DFT results

Formula  Symmetry  System  Functional  Remark  Result
ordered Mg0.5Hg0.5SiAs2  No. 82  hole transport  HSE06 + spin-orbit coupling  -  thermoelectric power at 600 K and a carrier density of 1e+18 cm⁻³ 622 uV/K; thermoelectric power at 600 K and a carrier density of 1e+19 cm⁻³ 428 uV/K; thermoelectric power at 600 K and a carrier density of 1e+20 cm⁻³ 255 uV/K; thermoelectric power at 600 K and a carrier density of 1e+21 cm⁻³ 120 uV/K
erlichmanite (OsS2)  -  electron carriers  r2SCAN + spin-orbit coupling  The undoped crystal's own electrons and holes change the coefficient by 10 μV/K or more up to 10¹⁹ per cm³ at 300 K, up to 10¹⁹ at 600 K and up to 10²⁰ at 900 K, and the second set's often at heavier doping and lower temperature too. Those values hang on the gap, and on giving electrons and holes the same relaxation time. r2SCAN usually makes a gap too narrow. HSE06 gives these bands a gap of 0.67 eV  thermoelectric power at 600 K and a carrier density of 1e+18 cm⁻³ -88 uV/K; thermoelectric power at 600 K and a carrier density of 1e+19 cm⁻³ -92 uV/K; thermoelectric power at 600 K and a carrier density of 1e+20 cm⁻³ -73 uV/K
LaBN2  No. 2  electron carriers  HSE06 + spin-orbit coupling  -  thermoelectric power at 600 K and a carrier density of 1e+18 cm⁻³ -667 uV/K; thermoelectric power at 600 K and a carrier density of 1e+19 cm⁻³ -469 uV/K; thermoelectric power at 600 K and a carrier density of 1e+20 cm⁻³ -274 uV/K; thermoelectric power at 600 K and a carrier density of 1e+21 cm⁻³ -97 uV/K
ScNbPt2Sn2  No. 31  hole transport  r2SCAN + spin-orbit coupling  The undoped crystal's own electrons and holes change the coefficient by 10 μV/K or more up to 10¹⁸ per cm³ at 600 K and up to 10¹⁹ at 900 K, and the second set's often at heavier doping and lower temperature too. Those values, of which some even have their sign reversed, hang on the gap, and on giving electrons and holes the same relaxation time. HSE06 gives these bands a gap of 0.88 eV  thermoelectric power at 600 K and a carrier density of 1e+18 cm⁻³ 360 uV/K; thermoelectric power at 600 K and a carrier density of 1e+19 cm⁻³ 414 uV/K; thermoelectric power at 600 K and a carrier density of 1e+20 cm⁻³ 223 uV/K; thermoelectric power at 600 K and a carrier density of 1e+21 cm⁻³ 69 uV/K
Sc6MoO12  No. 148  electron carriers  HSE06 + spin-orbit coupling  The electrons are so heavy that they may hop rather than move in bands, which the calculation assumes  thermoelectric power at 600 K and a carrier density of 1e+18 cm⁻³ -792 uV/K; thermoelectric power at 600 K and a carrier density of 1e+19 cm⁻³ -593 uV/K; thermoelectric power at 600 K and a carrier density of 1e+20 cm⁻³ -395 uV/K; thermoelectric power at 600 K and a carrier density of 1e+21 cm⁻³ -195 uV/K
LiCa3SbO6  No. 167  electron carriers  r2SCAN + spin-orbit coupling  -  thermoelectric power at 600 K and a carrier density of 1e+18 cm⁻³ -484 uV/K; thermoelectric power at 600 K and a carrier density of 1e+19 cm⁻³ -289 uV/K; thermoelectric power at 600 K and a carrier density of 1e+20 cm⁻³ -118 uV/K
ZnSn2O5  Cmcm  holes  HSE06 + spin-orbit coupling  -  thermoelectric power at 600 K and a carrier density of 1e+18 cm⁻³ 753 uV/K; thermoelectric power at 600 K and a carrier density of 1e+19 cm⁻³ 555 uV/K; thermoelectric power at 600 K and a carrier density of 1e+20 cm⁻³ 356 uV/K; thermoelectric power at 600 K and a carrier density of 1e+21 cm⁻³ 160 uV/K
Rb3Sb2Br9  No. 164  hole transport  r2SCAN + spin-orbit coupling  -  thermoelectric power at 600 K and a carrier density of 1e+18 cm⁻³ 606 uV/K; thermoelectric power at 600 K and a carrier density of 1e+19 cm⁻³ 407 uV/K; thermoelectric power at 600 K and a carrier density of 1e+20 cm⁻³ 211 uV/K; thermoelectric power at 600 K and a carrier density of 1e+21 cm⁻³ 46 uV/K
AgZn2InTe4  No. 121  electron carriers  HSE06 + spin-orbit coupling  -  thermoelectric power at 600 K and a carrier density of 1e+18 cm⁻³ -303 uV/K; thermoelectric power at 600 K and a carrier density of 1e+19 cm⁻³ -132 uV/K; thermoelectric power at 600 K and a carrier density of 1e+20 cm⁻³ -59 uV/K
Rb2Pb(SeO4)2  No. 166  hole transport  r2SCAN + spin-orbit coupling  -  thermoelectric power at 600 K and a carrier density of 1e+18 cm⁻³ 771 uV/K; thermoelectric power at 600 K and a carrier density of 1e+19 cm⁻³ 572 uV/K; thermoelectric power at 600 K and a carrier density of 1e+20 cm⁻³ 374 uV/K; thermoelectric power at 600 K and a carrier density of 1e+21 cm⁻³ 172 uV/K
CaZrGe2O7  No. 5  hole transport  r2SCAN + spin-orbit coupling  -  thermoelectric power at 600 K and a carrier density of 1e+18 cm⁻³ 784 uV/K; thermoelectric power at 600 K and a carrier density of 1e+19 cm⁻³ 586 uV/K; thermoelectric power at 600 K and a carrier density of 1e+20 cm⁻³ 388 uV/K; thermoelectric power at 600 K and a carrier density of 1e+21 cm⁻³ 196 uV/K
wurtzite GaSb  P63mc  electrons  r2SCAN + spin-orbit coupling  The undoped crystal's own electrons and holes change the coefficient by 10 μV/K or more up to 10¹⁸ per cm³ at 600 K and up to 10¹⁹ at 900 K, and the second set's often at heavier doping and lower temperature too. Those values hang on the gap, and on giving electrons and holes the same relaxation time. r2SCAN usually makes a gap too narrow. HSE06 gives these bands a gap of 0.50 eV  thermoelectric power at 600 K and a carrier density of 1e+18 cm⁻³ -247 uV/K; thermoelectric power at 600 K and a carrier density of 1e+19 cm⁻³ -218 uV/K; thermoelectric power at 600 K and a carrier density of 1e+20 cm⁻³ -143 uV/K; thermoelectric power at 600 K and a carrier density of 1e+21 cm⁻³ -81 uV/K
ZnBeTe2  I-42d  holes  HSE06 + spin-orbit coupling  -  thermoelectric power at 600 K and a carrier density of 1e+18 cm⁻³ 540 uV/K; thermoelectric power at 600 K and a carrier density of 1e+19 cm⁻³ 344 uV/K; thermoelectric power at 600 K and a carrier density of 1e+20 cm⁻³ 163 uV/K; thermoelectric power at 600 K and a carrier density of 1e+21 cm⁻³ 56 uV/K
MgInF3  No. 12  electron carriers  HSE06 + spin-orbit coupling  -  thermoelectric power at 600 K and a carrier density of 1e+18 cm⁻³ -673 uV/K; thermoelectric power at 600 K and a carrier density of 1e+19 cm⁻³ -475 uV/K; thermoelectric power at 600 K and a carrier density of 1e+20 cm⁻³ -281 uV/K; thermoelectric power at 600 K and a carrier density of 1e+21 cm⁻³ -104 uV/K
Cu2HgSiSe2S2  No. 5  electron carriers  r2SCAN + spin-orbit coupling  The undoped crystal's own electrons and holes change the coefficient by 10 μV/K or more up to 10¹⁸ per cm³ at 600 K and up to 10¹⁹ at 900 K, and the second set's often at heavier doping and lower temperature too. Those values hang on the gap, and on giving electrons and holes the same relaxation time. r2SCAN usually makes a gap too narrow. HSE06 gives these bands a gap of 1.19 eV  thermoelectric power at 600 K and a carrier density of 1e+18 cm⁻³ -308 uV/K; thermoelectric power at 600 K and a carrier density of 1e+19 cm⁻³ -164 uV/K; thermoelectric power at 600 K and a carrier density of 1e+20 cm⁻³ -96 uV/K
cubic ZrOS  -  electron carriers  HSE06 + spin-orbit coupling  -  thermoelectric power at 600 K and a carrier density of 1e+18 cm⁻³ -734 uV/K; thermoelectric power at 600 K and a carrier density of 1e+19 cm⁻³ -536 uV/K; thermoelectric power at 600 K and a carrier density of 1e+20 cm⁻³ -339 uV/K; thermoelectric power at 600 K and a carrier density of 1e+21 cm⁻³ -149 uV/K
CuP4N7  Pmn21  holes  r2SCAN + spin-orbit coupling  -  thermoelectric power at 600 K and a carrier density of 1e+18 cm⁻³ 780 uV/K; thermoelectric power at 600 K and a carrier density of 1e+19 cm⁻³ 582 uV/K; thermoelectric power at 600 K and a carrier density of 1e+20 cm⁻³ 383 uV/K; thermoelectric power at 600 K and a carrier density of 1e+21 cm⁻³ 180 uV/K
SrLaAgSeS2  No. 63  hole transport  HSE06 + spin-orbit coupling  -  thermoelectric power at 600 K and a carrier density of 1e+18 cm⁻³ 653 uV/K; thermoelectric power at 600 K and a carrier density of 1e+19 cm⁻³ 455 uV/K; thermoelectric power at 600 K and a carrier density of 1e+20 cm⁻³ 266 uV/K; thermoelectric power at 600 K and a carrier density of 1e+21 cm⁻³ 108 uV/K
tetragonal spinel Zn2GeO4  -  electron carriers  r2SCAN + spin-orbit coupling  -  thermoelectric power at 600 K and a carrier density of 1e+18 cm⁻³ -413 uV/K; thermoelectric power at 600 K and a carrier density of 1e+19 cm⁻³ -222 uV/K; thermoelectric power at 600 K and a carrier density of 1e+20 cm⁻³ -75 uV/K
TiSn2O6  No. 136  electron carriers  r2SCAN + spin-orbit coupling  -  thermoelectric power at 600 K and a carrier density of 1e+18 cm⁻³ -613 uV/K; thermoelectric power at 600 K and a carrier density of 1e+19 cm⁻³ -415 uV/K; thermoelectric power at 600 K and a carrier density of 1e+20 cm⁻³ -226 uV/K; thermoelectric power at 600 K and a carrier density of 1e+21 cm⁻³ -93 uV/K
Hg2CdTe2S  No. 36  hole transport  r2SCAN + spin-orbit coupling  The undoped crystal's own electrons and holes change the coefficient by 10 μV/K or more up to 10¹⁸ per cm³ at 300 K, up to 10¹⁹ at 600 K and up to 10²⁰ at 900 K, and the second set's often at heavier doping and lower temperature too. Those values, of which some even have their sign reversed, hang on the gap, and on giving electrons and holes the same relaxation time. r2SCAN usually makes a gap too narrow. HSE06 gives these bands a gap of 0.47 eV  thermoelectric power at 600 K and a carrier density of 1e+18 cm⁻³ -98 uV/K; thermoelectric power at 600 K and a carrier density of 1e+19 cm⁻³ 150 uV/K; thermoelectric power at 600 K and a carrier density of 1e+20 cm⁻³ 201 uV/K; thermoelectric power at 600 K and a carrier density of 1e+21 cm⁻³ 68 uV/K
Pd5GaP  No. 123  hole transport  r2SCAN + spin-orbit coupling  The undoped crystal's own electrons and holes change the coefficient by 10 μV/K or more up to 10²⁰ per cm³ at 300 K, up to 10²¹ at 600 K and up to 10²¹ at 900 K, and the second set's often at heavier doping and lower temperature too. Those values, of which some even have their sign reversed, hang on the overlap, and on giving electrons and holes the same relaxation time. r2SCAN can close a real gap  thermoelectric power at 600 K and a carrier density of 1e+18 cm⁻³ -4 uV/K; thermoelectric power at 600 K and a carrier density of 1e+19 cm⁻³ -4 uV/K; thermoelectric power at 600 K and a carrier density of 1e+20 cm⁻³ -4 uV/K; thermoelectric power at 600 K and a carrier density of 1e+21 cm⁻³ 2 uV/K
CuTe2Br  No. 14  electron carriers  r2SCAN + spin-orbit coupling  The undoped crystal's own electrons and holes change the coefficient by 10 μV/K or more up to 10¹⁸ per cm³ at 600 K and up to 10¹⁹ at 900 K, and the second set's often at heavier doping and lower temperature too. Those values hang on the gap, and on giving electrons and holes the same relaxation time. r2SCAN usually makes a gap too narrow. HSE06 gives these bands a gap of 1.25 eV  thermoelectric power at 600 K and a carrier density of 1e+18 cm⁻³ -552 uV/K; thermoelectric power at 600 K and a carrier density of 1e+19 cm⁻³ -408 uV/K; thermoelectric power at 600 K and a carrier density of 1e+20 cm⁻³ -229 uV/K; thermoelectric power at 600 K and a carrier density of 1e+21 cm⁻³ -84 uV/K
K4BeAs2  No. 166  hole transport  HSE06 + spin-orbit coupling  The holes are so heavy that they may hop rather than move in bands, which the calculation assumes  thermoelectric power at 600 K and a carrier density of 1e+18 cm⁻³ 812 uV/K; thermoelectric power at 600 K and a carrier density of 1e+19 cm⁻³ 613 uV/K; thermoelectric power at 600 K and a carrier density of 1e+20 cm⁻³ 415 uV/K; thermoelectric power at 600 K and a carrier density of 1e+21 cm⁻³ 213 uV/K